At the r2SCAN level, BaTaO3 in #221 shows an unscreened Drude plasma energy of 4.84 eV, a lowest plasmon frequency of 2.04 eV, a transparency window width above the plasmon energy of 0.06 eV, a plasmonic FOM (−Re ε/Im ε) at 633 nm of 1.7, a solar absorptance of an opaque sample of 39 % and a visible light transmittance of a 10 nm film of 85 %. At the r2SCAN level, Ni3Te4 in #12 shows an unscreened Drude plasma energy of 4.23 eV, a lowest principal unscreened plasma frequency of 3.81 eV, a lowest plasmon frequency of 18.60 eV, a plasmonic FOM (−Re ε/Im ε) at 633 nm of 0.74, a solar absorptance of an opaque sample of 33 % and a visible light transmittance of a 10 nm film of 33 %. At the r2SCAN level, CaMg4 in #71 shows an unscreened Drude plasma energy of 5.77 eV, a lowest principal unscreened plasma frequency of 4.69 eV, a lowest plasmon frequency of 10.41 eV, a plasmonic FOM (−Re ε/Im ε) at 633 nm of 1.4, a solar absorptance of an opaque sample of 19 % and a visible light transmittance of a 10 nm film of 30 %. At the r2SCAN level, K4NaZn3F12 in #229 shows an unscreened Drude plasma energy of 1.09 eV, a lowest plasmon frequency of 0.90 eV, a transparency window width above the plasmon energy of 2.02 eV, a solar absorptance of an opaque sample of 90 %, a visible light transmittance of a 10 nm film of 97 % and an avg. Im ε_inter for λ from 800 to 2500 nm of 0.35. According to r2SCAN, Y7Rh2Te2 in #44 has an unscreened Drude plasma energy of 1.30 eV, a lowest principal unscreened plasma frequency of 0.83 eV, a lowest plasmon frequency of 13.96 eV, a plasmonic FOM (−Re ε/Im ε) at 633 nm of 0.02, a solar absorptance of an opaque sample of 51 % and a visible light transmittance of a 10 nm film of 42 %. At the r2SCAN+rVV10 level, NiPSe4 in #12 shows an unscreened Drude plasma energy of 2.71 eV, a lowest principal unscreened plasma frequency of 1.96 eV, a lowest plasmon frequency of 20.58 eV, a solar absorptance of an opaque sample of 57 %, a visible light transmittance of a 10 nm film of 34 % and a width of the hyperbolic region of 0.00 eV. According to r2SCAN, Y2TiPt3Ga4 in #115 has an unscreened Drude plasma energy of 4.19 eV, a lowest principal unscreened plasma frequency of 3.10 eV, a lowest plasmon frequency of 14.67 eV, a plasmonic FOM (−Re ε/Im ε) at 633 nm of 0.29, a solar absorptance of an opaque sample of 40 % and a visible light transmittance of a 10 nm film of 31 %. According to r2SCAN, ScZr in #12 has an unscreened Drude plasma energy of 3.09 eV, a lowest principal unscreened plasma frequency of 2.70 eV, a lowest plasmon frequency of 6.61 eV, a solar absorptance of an opaque sample of 42 %, a visible light transmittance of a 10 nm film of 19 % and a width of the hyperbolic region of 0.00 eV. At the r2SCAN level, Li4RhPdTl2 in #115 shows an unscreened Drude plasma energy of 5.62 eV, a lowest principal unscreened plasma frequency of 5.27 eV, a lowest plasmon frequency of 11.36 eV, a plasmonic FOM (−Re ε/Im ε) at 633 nm of 1.0, a solar absorptance of an opaque sample of 28 % and a visible light transmittance of a 10 nm film of 41 %. At the r2SCAN level, Sc4HfP5 in Immm shows an unscreened Drude plasma energy of 3.66 eV, a lowest principal unscreened plasma frequency of 3.10 eV, a lowest plasmon frequency of 18.20 eV, a solar absorptance of an opaque sample of 58 %, a visible light transmittance of a 10 nm film of 33 % and a width of the hyperbolic region of 0.00 eV. According to r2SCAN, Cu4AgZn5 in #123 has an unscreened Drude plasma energy of 9.06 eV, a lowest principal unscreened plasma frequency of 8.29 eV, a lowest plasmon frequency of 12.70 eV, a plasmonic FOM (−Re ε/Im ε) at 633 nm of 9.9, a solar absorptance of an opaque sample of 17 % and a visible light transmittance of a 10 nm film of 65 %. According to r2SCAN, MgPdSi in #14 has an unscreened Drude plasma energy of 3.83 eV, a lowest principal unscreened plasma frequency of 3.60 eV, a lowest plasmon frequency of 16.57 eV, a plasmonic FOM (−Re ε/Im ε) at 633 nm of 0.11, a solar absorptance of an opaque sample of 41 % and a visible light transmittance of a 10 nm film of 28 %.